First-principles data

Task: estimate the r²SCAN+rVV10 result for the LaRu₂(110)/BaNb₂O₆(010) interface.
Answer: minimum distance across the interface d_min 2.01 Å and dipole potential step across the interface -0.69 eV

Task: estimate the r²SCAN+rVV10 result for Fm-3m LaMg3(110) on R-3m B6P(10-11).
Answer: minimum distance across the interface d_min 2.24 Å and dipole potential step across the interface -1.84 eV

Task: estimate the r²SCAN+rVV10 result for the TiN(100)/6H SiC(10-10) interface.
Answer: minimum distance across the interface d_min 1.76 Å and dipole potential step across the interface -2.04 eV

Task: estimate the r²SCAN+rVV10 result for the TaN(10-11) (P-6m2)/LaN(100) interface.
Answer: minimum distance across the interface d_min 2.00 Å and dipole potential step across the interface 2.12 eV

Task: estimate the r²SCAN+rVV10 result for the TiH₂(101)/AgYTe₂(101) interface.
Answer: minimum distance across the interface d_min 1.91 Å and dipole potential step across the interface -0.447 eV

Task: estimate the r²SCAN+rVV10 result for the NbPd₃(001)/Nd₂O₂Te(102) interface.
Answer: minimum distance across the interface d_min 1.97 Å and dipole potential step across the interface 2.17 eV

Q: What does r²SCAN+rVV10 give for the TiN(100)/Ba₂ZnN₂(001) interface?
A: The minimum distance across the interface d_min is 1.89 Å.

Q: What does r²SCAN+rVV10 give for the Pt(111)/RbBr(100) interface?
A: The minimum distance across the interface d_min is 2.71 Å and the dipole potential step across the interface is 2.18 eV.

Task: estimate the r²SCAN+rVV10 result for the Sr₃GeO(010)/trigonal SiO₂(01-11) interface, fit 2.
Answer: minimum distance across the interface d_min 1.60 Å

Task: estimate the r²SCAN+rVV10 result for the Pd₅B₂(11-1)/RbBr(100) interface.
Answer: minimum distance across the interface d_min 2.60 Å and dipole potential step across the interface 1.72 eV

Q: What does r²SCAN+rVV10 give for P-3m1 Ta2C(0001) on Pna21 CdP2(100)?
A: The minimum distance across the interface d_min is 2.49 Å and the dipole potential step across the interface is 1.11 eV.

Task: estimate the r²SCAN+rVV10 result for the ScPt₃(100)/Ce₂N₂Se(01-11) interface.
Answer: minimum distance across the interface d_min 2.07 Å and dipole potential step across the interface 0.79 eV

Task: estimate the r²SCAN+rVV10 result for the Cu(100)/NiO(100) interface.
Answer: minimum distance across the interface d_min 2.06 Å and dipole potential step across the interface 0.49 eV

Q: What does r²SCAN+rVV10 give for the HoHg(110)/TlBiS₂(10-14) interface?
A: The minimum distance across the interface d_min is 2.56 Å.

Task: estimate the r²SCAN+rVV10 result for I-42d CuBSe2(101) on Pm-3m PbTiO3(110).
Answer: minimum distance across the interface d_min 1.31 Å

Q: What does r²SCAN+rVV10 give for the Pt(100)/BaZrO₃(100) interface?
A: The minimum distance across the interface d_min is 2.10 Å and the dipole potential step across the interface is 1.73 eV.

Task: estimate the r²SCAN+rVV10 result for Fm-3m Ag(100) on P42/mnm MnO2(100).
Answer: minimum distance across the interface d_min 2.20 Å and dipole potential step across the interface -2.97 eV

Task: estimate the r²SCAN+rVV10 result for the Au(111)/TaRuSb(110) interface.
Answer: minimum distance across the interface d_min 2.65 Å and dipole potential step across the interface 1.07 eV

Q: What does r²SCAN+rVV10 give for the SrSn(010)/AlO₂H(100) interface?
A: The minimum distance across the interface d_min is 2.57 Å and the dipole potential step across the interface is 0.22 eV.

Task: estimate the r²SCAN+rVV10 result for the Mo(100)/ZnF₂(100) interface.
Answer: minimum distance across the interface d_min 2.11 Å and dipole potential step across the interface -1.65 eV

Task: estimate the r²SCAN+rVV10 result for P42/mnm IrO2(110) on R-3m Bi2Te2Se(0001).
Answer: minimum distance across the interface d_min 2.19 Å

Q: What does r²SCAN+rVV10 give for I-42d MgGeP2(001) on P4mm BaTiO3(100)?
A: The minimum distance across the interface d_min is 1.69 Å.

Task: estimate the r²SCAN+rVV10 result for the Ti₃B₄(001)/WS₂(0001) interface.
Answer: minimum distance across the interface d_min 2.43 Å and dipole potential step across the interface -0.801 eV

Task: estimate the r²SCAN+rVV10 result for the hexagonal La(0001)/CaF₂(111) interface, fit 2.
Answer: minimum distance across the interface d_min 2.52 Å and dipole potential step across the interface 1.27 eV